DFT results

erbium pyrogermanate (Er₂Ge₂O₇), antisite Er on the Ge sublattice | r2SCAN with HSE06 band edges (remark: further charges may be stable) | N_unpaired (excluding 4f, q = 0): 1 | N_unpaired (excluding 4f, q = -1): 0.00
BeMgSe2 (I-42d, #122), Er_{Mg} center | r2SCAN with HSE06 band edges (remark: further charges may be stable) | N_unpaired (excluding 4f, q = +1): 0.00 | N_unpaired (excluding 4f, q = 0): 1